First-principles data

Task: estimate the DFT (r2SCAN) result for GdRuC2 (Cmcm).
Answer: imaginary dielectric function ε2 (interband only) at 0.5 eV 15, imaginary dielectric function ε2 (interband only) at 0.75 eV 17, imaginary dielectric function ε2 (interband only) at 1 eV 19, imaginary dielectric function ε2 (interband only) at 1.25 eV 23, imaginary dielectric function ε2 (interband only) at 1.5 eV 24 and imaginary dielectric function ε2 (interband only) at 2 eV 17

Q: What does DFT (r2SCAN) give for ErCo₄B (P6/mmm)?
A: The imaginary dielectric function ε2 (interband only) at 3 eV is 14 and the imaginary dielectric function ε2 (interband only) at 5 eV is 6.7.

Task: estimate the DFT (r2SCAN) result for Ti₂RhIr (Fm3̄m).
Answer: imaginary dielectric function ε2 (interband only) at 0.5 eV 99, imaginary dielectric function ε2 (interband only) at 0.75 eV 33, imaginary dielectric function ε2 (interband only) at 1 eV 20, imaginary dielectric function ε2 (interband only) at 1.25 eV 16, imaginary dielectric function ε2 (interband only) at 1.5 eV 12 and imaginary dielectric function ε2 (interband only) at 2 eV 12

Task: estimate the DFT (r2SCAN) result for SrCa₁₄Mg (P4/mmm).
Answer: imaginary dielectric function ε2 (interband only) at 0.5 eV 42, imaginary dielectric function ε2 (interband only) at 0.75 eV 21, imaginary dielectric function ε2 (interband only) at 1 eV 20, imaginary dielectric function ε2 (interband only) at 1.25 eV 16, imaginary dielectric function ε2 (interband only) at 1.5 eV 9.5 and imaginary dielectric function ε2 (interband only) at 2 eV 3.7

Q: What does DFT (r2SCAN) give for Mg₂Rh (Pnma)?
A: The imaginary dielectric function ε2 (interband only) at 0.5 eV is 49, the imaginary dielectric function ε2 (interband only) at 0.75 eV is 23, the imaginary dielectric function ε2 (interband only) at 1 eV is 29, the imaginary dielectric function ε2 (interband only) at 1.25 eV is 35, the imaginary dielectric function ε2 (interband only) at 1.5 eV is 24 and the imaginary dielectric function ε2 (interband only) at 2 eV is 12.

Q: What does DFT (r2SCAN) give for Y4AuZn3 (P4/mmm)?
A: The imaginary dielectric function ε2 (interband only) at 0.5 eV is 44, the imaginary dielectric function ε2 (interband only) at 0.75 eV is 34, the imaginary dielectric function ε2 (interband only) at 1 eV is 22, the imaginary dielectric function ε2 (interband only) at 1.25 eV is 20, the imaginary dielectric function ε2 (interband only) at 1.5 eV is 18 and the imaginary dielectric function ε2 (interband only) at 2 eV is 14.

Task: estimate the DFT (r2SCAN) result for HoRu₂Si₂ (I4/mmm).
Answer: imaginary dielectric function ε2 (interband only) at 3 eV 10 and imaginary dielectric function ε2 (interband only) at 5 eV 8.7

Task: estimate the DFT (r2SCAN) result for ScNi₅P (P4/mmm).
Answer: imaginary dielectric function ε2 (interband only) at 3 eV 14 and imaginary dielectric function ε2 (interband only) at 5 eV 9.1

Task: estimate the DFT (r2SCAN) result for ZrV2P (Cmcm).
Answer: imaginary dielectric function ε2 (interband only) at 0.5 eV 40, imaginary dielectric function ε2 (interband only) at 0.75 eV 38, imaginary dielectric function ε2 (interband only) at 1 eV 34, imaginary dielectric function ε2 (interband only) at 1.25 eV 32, imaginary dielectric function ε2 (interband only) at 1.5 eV 29 and imaginary dielectric function ε2 (interband only) at 2 eV 22

Task: estimate the DFT (r2SCAN) result for Ca2NiIr2 (Immm).
Answer: imaginary dielectric function ε2 (interband only) at 3 eV 11 and imaginary dielectric function ε2 (interband only) at 5 eV 7.3

Q: What does DFT (r2SCAN) give for Sr₂CuRhO₆ (I4/m)?
A: The imaginary dielectric function ε2 (interband only) at 3 eV is 4.4 and the imaginary dielectric function ε2 (interband only) at 5 eV is 2.1.

Q: What does DFT (r2SCAN) give for YAuSb₂ (P4/nmm)?
A: The imaginary dielectric function ε2 (interband only) at 0.5 eV is 32, the imaginary dielectric function ε2 (interband only) at 0.75 eV is 23, the imaginary dielectric function ε2 (interband only) at 1 eV is 18, the imaginary dielectric function ε2 (interband only) at 1.25 eV is 20, the imaginary dielectric function ε2 (interband only) at 1.5 eV is 24 and the imaginary dielectric function ε2 (interband only) at 2 eV is 24.

Q: What does DFT (r2SCAN) give for HfPd₇As₂ (I4/mmm)?
A: The imaginary dielectric function ε2 (interband only) at 0.5 eV is 31, the imaginary dielectric function ε2 (interband only) at 0.75 eV is 21, the imaginary dielectric function ε2 (interband only) at 1 eV is 20, the imaginary dielectric function ε2 (interband only) at 1.25 eV is 15, the imaginary dielectric function ε2 (interband only) at 1.5 eV is 22 and the imaginary dielectric function ε2 (interband only) at 2 eV is 27.

Task: estimate the DFT (r2SCAN) result for SrAg₃Al₂ (Cmcm).
Answer: imaginary dielectric function ε2 (interband only) at 0.5 eV 59, imaginary dielectric function ε2 (interband only) at 0.75 eV 39, imaginary dielectric function ε2 (interband only) at 1 eV 27, imaginary dielectric function ε2 (interband only) at 1.25 eV 28, imaginary dielectric function ε2 (interband only) at 1.5 eV 24 and imaginary dielectric function ε2 (interband only) at 2 eV 18

Q: What does DFT (r2SCAN) give for Hf2TaC2 (C2/c)?
A: The imaginary dielectric function ε2 (interband only) at 3 eV is 12 and the imaginary dielectric function ε2 (interband only) at 5 eV is 9.3.

Q: What does DFT (r2SCAN) give for BaCu₅Au₇ (Imm2)?
A: The imaginary dielectric function ε2 (interband only) at 0.5 eV is 117, the imaginary dielectric function ε2 (interband only) at 0.75 eV is 78, the imaginary dielectric function ε2 (interband only) at 1 eV is 50, the imaginary dielectric function ε2 (interband only) at 1.25 eV is 30, the imaginary dielectric function ε2 (interband only) at 1.5 eV is 20 and the imaginary dielectric function ε2 (interband only) at 2 eV is 13.

Task: estimate the DFT (r2SCAN) result for Mg5Zn4 (P63/mcm).
Answer: imaginary dielectric function ε2 (interband only) at 0.5 eV 195, imaginary dielectric function ε2 (interband only) at 0.75 eV 122, imaginary dielectric function ε2 (interband only) at 1 eV 57, imaginary dielectric function ε2 (interband only) at 1.25 eV 36, imaginary dielectric function ε2 (interband only) at 1.5 eV 25 and imaginary dielectric function ε2 (interband only) at 2 eV 14

Q: What does DFT (r2SCAN) give for Ba₂Pd₆BSb (R3̄m)?
A: The imaginary dielectric function ε2 (interband only) at 0.5 eV is 77, the imaginary dielectric function ε2 (interband only) at 0.75 eV is 41, the imaginary dielectric function ε2 (interband only) at 1 eV is 21, the imaginary dielectric function ε2 (interband only) at 1.25 eV is 12, the imaginary dielectric function ε2 (interband only) at 1.5 eV is 11 and the imaginary dielectric function ε2 (interband only) at 2 eV is 17.

Task: estimate the DFT (r2SCAN) result for YRh₂Ga₃ (Cmcm).
Answer: imaginary dielectric function ε2 (interband only) at 0.5 eV 38, imaginary dielectric function ε2 (interband only) at 0.75 eV 44, imaginary dielectric function ε2 (interband only) at 1 eV 37, imaginary dielectric function ε2 (interband only) at 1.25 eV 26, imaginary dielectric function ε2 (interband only) at 1.5 eV 22 and imaginary dielectric function ε2 (interband only) at 2 eV 15

Task: estimate the DFT (r2SCAN) result for Sr₄Pt₃Au (Pmm2).
Answer: imaginary dielectric function ε2 (interband only) at 3 eV 10 and imaginary dielectric function ε2 (interband only) at 5 eV 4.9

Q: What does DFT (r2SCAN) give for Hf₄Ru₅Al (P4/mmm)?
A: The imaginary dielectric function ε2 (interband only) at 3 eV is 19 and the imaginary dielectric function ε2 (interband only) at 5 eV is 13.